- orthorhombic MoW₅ [Cmmm]: r2SCAN cell volume 190.4 Å³, number of formula units Z 2
- trigonal BeSnBO₃F [P3]: r2SCAN+rVV10 cell volume (Z = 1) 84.91 Å³
- orthorhombic ZnSr₂O₃ [Immm]: PBEsol cell volume 175.8 Å³, number of atoms in the cell 12
- TiPt12In3 [P4/mmm]: r2SCAN cell volume 254.1 Å³, number of formula units Z 1